ReAl<sub>12</sub> (Im-3) / r2SCAN, harmonic / first phonon band gap edge ratio from r2SCAN (upper/lower, 1 when there is no gap) 1 / zero-point energy (ZPE) calculated with r2SCAN 45.3 meV per atom / vibrational entropy S<sub>vib</sub> at 298 K (r2SCAN) 311 J/(mol K)
Pb<sub>2</sub>RuTaO<sub>6</sub> (P4/mmm), (110) plane strained biaxially by +2%, remaining dimensions unchanged / PBEsol+DMFT / linear specific heat coefficient γ 28.94 mJ/(mol K²)
Rh<sub>2</sub>ZnIn (P4/mmm) / PBEsol+DMFT / linear specific heat coefficient γ 3.504 mJ/(mol K²)
MgTi5N6 (C2/m) / r2SCAN+DMFT at 600 K with a fixed double counting / percentage of magnetic-ion-derived states at the poorer edge of the DMFT gap E<sub>g</sub>, reported as 0 if E<sub>g</sub> is zero or set by a wide band 0.00 % / electronic heat capacity coefficient by DMFT 11.4 mJ/(mol K²)
Zr<sub>2</sub>Ni<sub>3</sub>CuGa<sub>2</sub> (P3m1) / r2SCAN / convex hull distance ΔE<sub>hull</sub> 11 meV per atom / cohesive energy 4.92 eV per atom / DOS(E<sub>F</sub>) 0.34 per eV per atom / unenhanced Sommerfeld coefficient γ 6.48 mJ/(mol K²) / density ρ 8.00 g/cm^3
Ti3Sn (Pm-3m) / PBEsol+DMFT / linear specific heat coefficient γ 17.060 mJ/(mol K²)
VFe<sub>2</sub>Zn (P4/mmm) / r2SCAN / convex hull distance ΔE<sub>hull</sub> 121 meV per atom / cohesive energy 3.86 eV per atom / DOS(E<sub>F</sub>) 0.51 per eV per atom / unenhanced Sommerfeld coefficient γ 4.80 mJ/(mol K²) / density ρ 7.59 g/cm^3
a-Ge<sub>0.31</sub>Si<sub>0.27</sub>B<sub>0.23</sub>P<sub>0.19</sub>O<sub>1.98</sub> / r2SCAN+rVV10 (remark: a learned potential made the glass; the cells have voids) / S<sub>vib</sub>(300 K) 1.86 k_B per atom / zero-point vibrational energy 102 meV per atom
a-Hf<sub>0.75</sub>Mg<sub>0.25</sub>O<sub>1.75</sub> / r2SCAN+rVV10 (remark: a learned potential made the glass) / S<sub>vib</sub>(300 K) 2.37 k_B per atom / zero-point vibrational energy 68.3 meV per atom
Ni<sub>5</sub>Zn<sub>2</sub>Ge (I4/mmm) / r2SCAN, harmonic / first phonon band gap edge ratio from r2SCAN (upper/lower, 1 when there is no gap) 1 / zero-point energy (ZPE) calculated with r2SCAN 33.8 meV per atom / vibrational entropy S<sub>vib</sub> at 298 K (r2SCAN) 245.6 J/(mol K)
Y<sub>3</sub>Mg<sub>3</sub>Pd<sub>2</sub>Al (P-62m) / r2SCAN / convex hull distance ΔE<sub>hull</sub> 59 meV per atom / cohesive energy 3.77 eV per atom / DOS(E<sub>F</sub>) 0.79 per eV per atom / unenhanced Sommerfeld coefficient γ 16.74 mJ/(mol K²) / density ρ 4.78 g/cm^3
NbGeAs (P4/nmm) / PBEsol+DMFT / linear specific heat coefficient γ 2.412 mJ/(mol K²)
Zr13Rh2 (P-1) / r2SCAN / convex hull distance ΔE<sub>hull</sub> 42 meV per atom / cohesive energy 5.85 eV per atom / DOS(E<sub>F</sub>) 1.06 per eV per atom / unenhanced Sommerfeld coefficient γ 37.6 mJ/(mol K²) / density ρ 7.08 g/cm^3
a-In<sub>0.68</sub>Sn<sub>0.23</sub>Si<sub>0.09</sub>O<sub>1.66</sub> / r2SCAN+rVV10 (remark: a learned potential made the glass) / S<sub>vib</sub>(300 K) 2.51 k_B per atom / zero-point vibrational energy 66.6 meV per atom
Ag5GaAl2 (Pbam) / r2SCAN / convex hull distance ΔE<sub>hull</sub> 59 meV per atom / cohesive energy 3.04 eV per atom / DOS(E<sub>F</sub>) 0.27 per eV per atom / unenhanced Sommerfeld coefficient γ 5.12 mJ/(mol K²) / density ρ 8.32 g/cm^3
rutile vanadium dioxide (VO2) (P4<sub>2</sub>/mnm) / PBEsol+DMFT / linear specific heat coefficient γ 21.165 mJ/(mol K²)